| formula | space group | method | bulk modulus [GPa] |
|---|---|---|---|
| Ba3Si2As4 | C2/c | r2SCAN+rVV10 | 43 |
| triclinic Cu3Nb2O8 | P-1 | r2SCAN | 118 |
| orthorhombic Y6GaSi2 | Immm | r2SCAN | 63 |